Calculated properties

- monoclinic ordered Ta₀.₅Nb₀.₅As₂ in Cm: GGA-PBEsol min. optical phonon freq. at Γ (imag. as negative) 128.1 cm-1
- tetragonal Mg1 Ru1 Sc2 in P4/mmm: GGA-PBEsol min. optical phonon freq. at Γ (imag. as negative) 134.9 cm-1
- tetragonal B3 In1 Sb4 in P4̄m2: GGA-PBEsol min. optical phonon freq. at Γ (imag. as negative) 21.68 cm-1
- tetragonal Co1 Ga1 Mg1 in I4mm: HSE (remark: doubtful) min. optical phonon freq. at Γ (imag. as negative) 182.3 cm-1
- orthorhombic Hg2 Mg1 Te3 in Cmc2₁: r2SCAN+D4 min. optical phonon freq. at Γ (imag. as negative) 18.49 cm-1
- hexagonal Mn₃Sn: GGA-PBEsol min. optical phonon freq. at Γ (imag. as negative) 83.96 cm-1
- orthorhombic Hf2 N1 Zr1 in Cmmm, uniaxial strain ∥ [010]: +2.4%, transverse dimensions constant: r²SCAN min. optical phonon freq. at Γ (imag. as negative) 105.2 cm-1
- LuSc2In2N5 in Imm2: r²SCAN min. optical phonon freq. at Γ (imag. as negative) 94.59 cm-1, average lattice thermal conductivity at 300 K 9.983 W m⁻¹ K⁻¹, directionally averaged lattice thermal conductivity at 300 K without isotope scattering 9.987 W m⁻¹ K⁻¹
- monoclinic Ca2 S6 Sc3 in C2/m: GGA-PBEsol min. optical phonon freq. at Γ (imag. as negative) 151.2 cm-1
- tetragonal B1 P1 Si2 in I4̄2d, under 2 GPa pressure: r²SCAN min. optical phonon freq. at Γ (imag. as negative) 215.5 cm-1
- Sn3PtS6Se2 in P3m1, +2.4% uniaxial strain along [11-20]: PET-OMat-S+D3(BJ) (machine-learned potential) min. optical phonon freq. at Γ (imag. as negative) 16.42 cm-1
- cubic Co1 Li7 in Fm3̄m: r²SCAN (remark: not the ground state; doubtful) min. optical phonon freq. at Γ (imag. as negative) 107.1 cm-1
- monoclinic Pt1 S3 Se3 Sn2 in Cm, +1% biaxial strain parallel to (001): r2SCAN+rVV10 min. optical phonon freq. at Γ (imag. as negative) 55.45 cm-1
- orthorhombic Pt1 V5 in Cmmm: SevenNet-0 (machine-learned potential) min. optical phonon freq. at Γ (imag. as negative) 67.75 cm-1
- tetragonal Au2 Ba1 Mg1 Sn1 in I4̄m2: HSE min. optical phonon freq. at Γ (imag. as negative) 55.08 cm-1
- hexagonal B3 Ni2 in P6₃/mmc: GGA-PBEsol min. optical phonon freq. at Γ (imag. as negative) 142.9 cm-1